Simulation summary

YNiC₂ (yttrium nickel carbide) (space group Amm2, orthorhombic) by PET-OMat-S (machine-learned potential) -> min. optical phonon freq. at Γ (imag. as negative) 191.0 cm⁻¹
Be₂Cd₂S₃Se (space group P3m1, trigonal) by DFT-r2SCAN -> min. optical phonon freq. at Γ (imag. as negative) 37.66 cm⁻¹, mean phonon thermal conductivity κph at a temperature of 300 K 4.528 W/m·K, lattice thermal conductivity perpendicular to the c axis at room temperature 4.604 W/m·K, c-axis phonon thermal conductivity κph at room temperature 4.376 W/m·K, mean κ_lat of the monoisotopic crystal at room temperature 4.622 W/m·K
Heusler YAu₂In by DFT-PBEsol -> min. optical phonon freq. at Γ (imag. as negative) 69.25 cm⁻¹
NaLi₂Zr₃Rh₃Sn₃ (space group Imm2, orthorhombic), at p = 3 GPa by PET-MAD-S 1.6+D3(BJ) (machine-learned potential) -> min. optical phonon freq. at Γ (imag. as negative) 82.11 cm⁻¹